r2SCAN+rVV10 with HSE06 band edges run on Sc2CF2 in P-3m1, carbon self-interstitial (C_i), optimal growth conditions for forming the defect finished: defect formation energy of the -2 charge state for EF at the valence band edge = 5.36 eV
r2SCAN+rVV10 with HSE06 band edges run on Ba3In2P4 in C2/c, chromium-on-indium substitution (CrIn), optimal growth conditions for forming the defect finished: defect formation energy of the -3 charge state for EF at the valence band edge = 5.41 eV
r2SCAN with HSE06 band edges run on AlV3O9 in C2/c, F on O's site, site 8f at 0.17 0.04 0.85, in the growth that favours it most (remark: further charges may be stable) finished: defect formation energy of the +1 charge state for EF at the valence band edge = -1.77 eV, defect formation energy of the 0 charge state for EF at the valence band edge = 1.01 eV, defect formation energy of the -1 charge state for EF at the valence band edge = 5.71 eV
r2SCAN with HSE06 band edges run on CsRb2CdH5 in I4/mcm, Ba on Cs's site, in equilibrium with the phases into which the crystal would decompose finished: defect formation energy of the +1 charge state for EF at the valence band edge = -1.59 eV, defect formation energy of the 0 charge state for EF at the valence band edge = 1.85 eV, defect formation energy of the -1 charge state for EF at the valence band edge = 6.02 eV
r2SCAN with HSE06 band edges run on BaCu4S3 in Cmcm, sulfur vacancy defect (VS), 8f site at (0, 0.35, 0.55), most favorable growth conditions for the defect (remark: further charges may be stable; The perfect crystal gains by a distortion that a defect or a carrier set off in another calculation, so it is probably unstable at 0 K, and these numbers are for the undistorted form) finished: defect formation energy of the 0 charge state for EF at the valence band edge = 1.72 eV
r2SCAN+rVV10 with HSE06 band edges run on chalcopyrite silver gallium diselenide in I-42d, selenium-on-gallium antisite (SeGa), optimal growth conditions for forming the defect finished: defect formation energy of the +1 charge state for EF at the valence band edge = 1.23 eV, defect formation energy of the 0 charge state for EF at the valence band edge = 1.71 eV, defect formation energy of the -1 charge state for EF at the valence band edge = 2.44 eV, defect formation energy of the -2 charge state for EF at the valence band edge = 3.85 eV, defect formation energy of the -3 charge state for EF at the valence band edge = 5.54 eV
r2SCAN with HSE06 band edges run on Ca2GeSiN4 in I-4, antimony-on-germanium substitution (SbGe), Δμ from equilibrium with the host's decomposition products (remark: further charges may be stable) finished: defect formation energy of the +1 charge state for EF at the valence band edge = 0.62 eV, defect formation energy of the 0 charge state for EF at the valence band edge = 3.89 eV, defect formation energy of the -1 charge state for EF at the valence band edge = 6.77 eV
r2SCAN+rVV10 with HSE06 band edges run on C8H20Cl4N2Pb in P21/c, N vacancy, in equilibrium with the phases into which the crystal would decompose (remark: further charges may be stable; By its imaginary polar vibration the perfect crystal would distort at 0 K, and these numbers are for the undistorted form) finished: defect formation energy of the +1 charge state for EF at the valence band edge = 0.44 eV, defect formation energy of the -1 charge state for EF at the valence band edge = 2.23 eV